Hf6CO2 (P-31m) by r2SCAN → density 13.22 g/cm³, energy above competing phases 90 meV/atom, cohesive energy 7.18 eV/atom, states at Fermi level 0.72 per eV per atom
diamond cubic silicon, Sn at a substitutional site, Δμ at the growth limit of lowest defect ΔHf by r2SCAN with HSE06 band edges → formation energy with Fermi level in mid gap 0.66 eV